Calculated properties

monoclinic Au1 Cd1 K1 Se2 [P2/c, #13] by HSE06 → computed E_g 2.60 eV
trigonal Al2 Mg1 O4 [P3m1, #156] by r2SCAN → energy above the convex hull 25 meV atom⁻¹, atomisation energy per atom 6.12 eV/atom, density 3.59 g cm⁻³; vs measured: Al2 Mg1 O4 (Fd-3m): cohesive energy 6.101 eV per atom; Al2 Mg1 O4 (spinel): density 3.6 g/cm³ (polycrystal, true density of electrofused product, pores excluded)
tetragonal Nb1 O6 Sc1 Ta1 [P4_2nm, #102] by r2SCAN → valence-band hole effective mass within the ab plane 26 m_e, m_h* (∥ c) 3.1 m_e
orthorhombic K1 La1 O6 Sn2 [Imm2, #44] by LC-ωPBE → volume 13.0 A^3/atom
orthorhombic ordered Cs0.25Li0.75Cl [Cmcm, #63] by r2SCAN → formation energy per atom -2.11 eV/atom
Sr4Au2O [I4/mmm] by r2SCAN → ρλ figure of merit along the worst transport axis 58.8 ×10⁻¹⁶ Ω m²
rhombohedral Ir4 La8 Rh1 [R-3m, #166] by r2SCAN → elastic constant C11 82.1 GPa, elastic constant C12 37.3 GPa, elastic constant C13 31.5 GPa, elastic constant C33 43.8 GPa, elastic constant C44 17.3 GPa, elastic constant C14 -0.9 GPa
alpha-CoC2O4·2H2O by r2SCAN+U+rVV10 → average frequency weighted by the Co partial VDOS 207 cm⁻¹, average frequency weighted by the H partial VDOS 1705 cm⁻¹, average frequency weighted by the C partial VDOS 965 cm⁻¹, average frequency weighted by the O partial VDOS 488 cm⁻¹
tetragonal Au2 Ca1 In2 [I4/mmm, #139], (100)-oriented surface, film 4.3 angstroms in thickness by HISS → density of states within about 0.2 eV of the Fermi energy 0.524 states/eV per atom
orthorhombic Ge6 N8 Sr1 [Imm2, #44] by r2SCAN → barrier height for polarisation switching, upper bound 327 meV atom⁻¹, upper bound on the theoretical polarization switching field 61.8 MV/cm, energy difference ΔE (non-polar reference minus polar structure) 327 meV atom⁻¹
tetragonal Cu1 Ge1 Mg2 Se4 [I-42m, #121] by r2SCAN+rVV10 → average QTAIM atomic volume of Cu 15.6 Å³, average QTAIM atomic volume of Mg 6.8 Å³, average QTAIM atomic volume of Ge 20.2 Å³, average QTAIM atomic volume of Se 37.1 Å³
orthorhombic Ca1 Cl4 K2 [Pbam, #55] by r2SCAN+rVV10 → conduction-band density-of-states effective mass 0.53 m_e, 300 K effective density of conduction-band states N_C 9.7e+18 cm⁻³, gap to the next-higher conduction band 0.42 eV, hole effective mass 3.2 m_e, DOS effective mass m*_DOS (holes) 3.0 m_e, effective density of states at the valence band edge at 300 K 1.3e+20 cm⁻³
SrIn2SnBr6 [R3] by r2SCAN+rVV10 → average QTAIM atomic volume of Sr 20.0 Å³, average QTAIM atomic volume of In 35.0 Å³, average QTAIM atomic volume of Sn 25.0 Å³, average QTAIM atomic volume of Br 41.0 Å³
tetragonal Ca2 Ga1 Ni3 Si4 [P-4m2, #115] by r2SCAN → hyperbolic bandwidth 0.00 eV, ⟨ε_2^inter⟩ (800–2500 nm) 29
tetragonal ordered Sr0.25Ca0.75Se [P4/mmm, #123] by r2SCAN+rVV10 → zz component of the Sr electric-field-gradient tensor in its principal axis system 1.93 ×10²¹ V/m², asymmetry parameter η of the Sr EFG tensor 0.00, abs(C_Q) for Sr 14.2 MHz, maximum strontium nuclear quadrupole resonance (NQR) frequency 2.37 MHz
tetragonal Au1 Rh2 Ta2 [P4/mbm, #127] by r2SCAN → d_NN(Ta–Rh) 2.59 angstrom, d_NN(Rh–Au) 2.93 angstrom
Ni5InSe8 [F-43m] by r2SCAN → computed total gap width in the non-metallic spin channel 0.32 eV
A15 W by r2SCAN → density of states within about 0.2 eV of the Fermi energy 0.330 states/eV per atom
TaSe2 [R-3m], sheet, 1 layer by vdW-DF2 → formation energy per atom -0.65 eV/atom
Cs2ZrBr5I [I4mm], +0.8% biaxial strain in the (100) plane by r2SCAN → frequency of the lowest Γ-point optical mode (negative values denote imaginary frequencies) 20.88 cm⁻¹, average electronic part of the relative permittivity 3.281, directionally averaged long-wavelength refractive index 1.812
tetragonal ordered BeZn0.5Hg0.5S2 [P-42m, #111], (001) plane strained biaxially by -1% by PBEsol → volume 17.7 A^3/atom
monoclinic Bi1 S1 Sb3 Te5 [Pm, #6] by r2SCAN+D3(BJ) → frequency of the lowest Γ-point optical mode (negative values denote imaginary frequencies) 34.08 cm⁻¹
monoclinic Ru1 Sn3 Y3 [C2/m, #12] by r2SCAN → Y 4d partial density of states at the Fermi level per eV per Y atom 0.80, Ru 4d partial density of states at the Fermi level per eV per Ru atom 0.84, Sn 5s partial density of states at the Fermi level per eV per Sn atom 0.021, Sn 5p partial density of states at the Fermi level per eV per Sn atom 0.29
orthorhombic Ga1 In2 Sn3 [Cmmm, #65] by r2SCAN → abs(C_Q) for Ga 19.4 MHz, maximum gallium nuclear quadrupole resonance (NQR) frequency 10.6 MHz